Pd4MgLa2Sb3 [P-4m2] was studied in r²SCAN, where its states at the Fermi level equals 0.48 per eV per atom.

Lu (lutetium) [P63/mmc] was studied in r²SCAN, where its states at the Fermi level equals 0.81 per eV per atom.

Within r²SCAN, Ga6PtRhBa2 [R-3m] is found to have a states at the Fermi level of 0.37 per eV per atom.

Within r²SCAN, Zn3WZr4 [P4/mmm] is found to have a states at the Fermi level of 0.59 per eV per atom.

Within r²SCAN, Pd2ZrAl [R-3m] is found to have a states at the Fermi level of 0.52 per eV per atom.

Within r²SCAN, Co2Sm3Ge3 [Cmcm] is found to have a states at the Fermi level of 0.33 per eV per atom.

Within r²SCAN, Pd6Te [R-3m] is found to have a states at the Fermi level of 0.67 per eV per atom.

Ru4CaP12 [Im-3] was studied in r²SCAN, where its states at the Fermi level equals 0.20 per eV per atom.

Within r²SCAN, SnFe4P12 [Im-3] is found to have a states at the Fermi level of 0.18 per eV per atom.

Ni25Si9 [P-3] was studied in r²SCAN, where its states at the Fermi level equals 0.56 per eV per atom.

Ga4NiCoSc2 [Amm2] was studied in r²SCAN, where its states at the Fermi level equals 0.59 per eV per atom.

GaNi16La2 [R3m] was studied in r²SCAN, where its states at the Fermi level equals 1.03 per eV per atom.

Within r²SCAN+rVV10, VPtTe4 [P2/m] is found to have a states at the Fermi level of 0.40 per eV per atom.

Within r²SCAN, Ru3Ti5 [P4/mmm] is found to have a states at the Fermi level of 0.65 per eV per atom.

Within r²SCAN, ZnNiCaGe2 [I-4m2] is found to have a states at the Fermi level of 0.40 per eV per atom.

Ir3Ni4 [I4/mmm] was studied in r²SCAN, where its states at the Fermi level equals 1.11 per eV per atom.

Within r²SCAN, ZnNiDy [P-62m] is found to have a states at the Fermi level of 0.70 per eV per atom.

Within r²SCAN+rVV10, ordered HgTe0.5S0.5 [I-42d] is found to have a states at the Fermi level of 0.004 per eV per atom.

ordered Ba0.5Sr0.5Cu [P63mc] was studied in r²SCAN+rVV10, where its states at the Fermi level equals 0.46 per eV per atom.

ZnAgZr [P63/mmc] was studied in r²SCAN, where its states at the Fermi level equals 0.46 per eV per atom.

Within r²SCAN, Al2GaPt4La [R-3m] is found to have a states at the Fermi level of 0.24 per eV per atom.

U2CeTl2Se6 [C2/m] was studied in r²SCAN+rVV10, where its states at the Fermi level equals 0.17 per eV per atom.

Within r²SCAN, LiPdCd2 [Fm-3m] is found to have a states at the Fermi level of 0.32 per eV per atom.

IrNiGe2 [P21/m] was studied in r²SCAN, where its states at the Fermi level equals 0.21 per eV per atom.

Within r²SCAN, AuMg6Li2 [P-3m1] is found to have a states at the Fermi level of 0.29 per eV per atom.

Al6FeGe2 [P-62m] was studied in r²SCAN, where its states at the Fermi level equals 0.18 per eV per atom.

Within r²SCAN, Ni3Ge2 [Cmcm] is found to have a states at the Fermi level of 0.39 per eV per atom.

SnRh6Ba2As [R-3] was studied in r²SCAN, where its states at the Fermi level equals 0.98 per eV per atom.

Within r²SCAN, NbWCr4 [F-43m] is found to have a states at the Fermi level of 1.19 per eV per atom.

BePt4Pa2Si3 [P-4m2] was studied in r²SCAN, where its states at the Fermi level equals 0.51 per eV per atom.

Within r²SCAN, AlAu2Mg2 [P4/mbm] is found to have a states at the Fermi level of 0.32 per eV per atom.

PdTiB [Cmcm] was studied in r²SCAN, where its states at the Fermi level equals 0.46 per eV per atom.